crystal	space group	case	theory	remark	directional harmonic mean hole mass ⟨1/mh*⟩⁻¹ [m0]
Al₂Ga₂N₃P	Cm, #8	-	DFT (LDA)	doubtful: the gap is so narrow that the bands may be inverted	0.349
TiSi₃C₄	Amm2, #38	-	TASK	doubtful	1.345
sodium metatantalate	Cmcm, #63	-	DFT-PBEsol	doubtful	1.773
TlMgSbBr₆	P312, #149	at 2 GPa	GLLB-SC	-	1.668